At the r2SCAN+U level, Mg5Ni2O8 [I4/mmm, no. 139] shows a V/N of 9.6 Å^3/atom.
According to r2SCAN, CaAcRhZn [Amm2, no. 38] has a V/N of 26.1 Å^3/atom.